Computed values

[r²SCAN+rVV10] Pb2Cu2Cl7 (space group C2/m, #12): electron density of states mass = 2.6 m_e, effective density of conduction states at 300 K = 1e+20 per cm³, distance to the next conduction band of its spin = 2.65 eV, distance to the conduction bottom of the other spin = 2.61 eV, hole mass = 4.4 m_e, hole density of states mass = 3.9 m_e